First-principles data

With DFT (PBEsol), we obtain for AuAgFe4Y6 (space group #139) (remark: another spin order may be lower) a net magnetic moment of 4.54 μB per formula unit.
Calculations on Fe2OSe2 (space group #44) with DFT (r2SCAN) yield a total magnetic moment of 0.00 μB per formula unit.
With r2SCAN+rVV10, we obtain for Ni2NbAs3 (space group #59) a magnetic moment per formula unit of 0.00 μB.
With r2SCAN+U, we obtain for Cs2MoO8P2 (space group #32) (remark: the magnetic order is undecided) a net magnetic moment of 2.00 μB per formula unit.
With DFT (PBEsol), we obtain for Cu2AgRu (space group #156) (remark: doubtful) a magnetic moment of 0.27 μB/formula unit.
With r2SCAN+U, we obtain for titanium(III) oxyfluoride (space group #33) (remark: the magnetic order is undecided) a net magnetic moment of 1.00 μB per formula unit.
Calculations on TiKF4 (space group #62) with r2SCAN+U yield a magnetic moment per formula unit of 0.00 μB.
With DFT (r2SCAN), we obtain for Zr2Y2N3 (space group #12) a total spin moment per formula unit of 0.00 μB.
With r2SCAN+U, we obtain for V2FeO5 (space group #63) a magnetic moment per formula unit of 0.00 μB.
Calculations on Ba2Ca3O9 (space group #5) with DFT (r2SCAN) yield a net magnetic moment of 0.00 μB per formula unit.
With DFT (r2SCAN), we obtain for LaCs3I6 (space group #84) a magnetic moment of 0.00 μB per formula unit.
Calculations on NaGd2Se3 (space group Immm) with DFT (r2SCAN) yield a net magnetic moment of 0.00 μB per formula unit.
Calculations on Be2AsBr (space group I-42d) with r2SCAN+rVV10 yield a total magnetic moment of 0.00 μB per formula unit.
Calculations on Al2Ca3Si2B12 (space group #139) with DFT (r2SCAN) yield a net magnetic moment of 0.00 μB/formula unit.
With PBEsol+SOC, we obtain for CuNi2Al4Co (space group #99) a magnetic moment of 0.50 μB/formula unit.
With DFT (r2SCAN), we obtain for La2Bi3Te3I9 (space group Cm) a magnetic moment per formula unit of 0.00 μB.